Calculated properties

| formula | space group | case | method | result |
|---|---|---|---|---|
| trigonal Br3 I1 Mn2 | No. 164 | - | r2SCAN+U+rVV10 | absolute local spin moment on Mn including SOC 4.57 Bohr magnetons |
| NASICON-type Na4Zr2Ge3O12 | - | - | DFT-HSE06 | calculated bandgap 5.59 eV |
| rhombohedral Cu1 F6 Hf1 | No. 148 | - | PBEsol+DMFT | largest local d moment surviving at long times in the paramagnet 0.960 Bohr magnetons; maximum instantaneous local moment of a d shell 0.981 Bohr magnetons |
| tetragonal lead tellurite | No. 76 | Te-on-Pb antisite | r2SCAN with HSE06 band edges | ZPL position for hole capture by a center of charge -2 2.46 eV; Franck-Condon shift dFC for capture of a hole by a center of charge -2 0.73 eV; emission peak energy for radiative hole capture in charge state -2 1.73 eV; photoluminescence linewidth at 300 K for recombination of a valence-band hole with the defect in charge state -2 0.51 eV |
| Nb (110) [Im-3m] deposited on CuS2 (100) [Pa-3] | - | - | r2SCAN+rVV10 | ideal work of separation (W_sep) 4.23 J/m²; shortest interatomic distance across the interface 2.35 Å; contact potential difference V_CPD -0.586 eV |
| Sr6Y2Ga4O15 | C2 | interstitial H, in the growth that favours it most | r2SCAN with HSE06 band edges | midgap formation energy 0.18 eV |
| triclinic Ba2 Cl8 K1 Mn1 | No. 2 | - | r2SCAN+U+rVV10 | magnitude of the Ba quadrupole coupling constant 39.9 MHz; highest ν_NQR(Ba) 21.9 MHz; zz component of the Mn electric-field-gradient tensor in its principal axis system -1.38 ×10²¹ V/m²; quadrupole asymmetry parameter for manganese 0.27; magnitude of the Mn quadrupole coupling constant 11.0 MHz; highest ν_NQR(Mn) 3.25 MHz |
| monoclinic C5 Ti2 V3 | No. 12 | (101) slab | DFT-r2SCAN | work function 4.07 eV |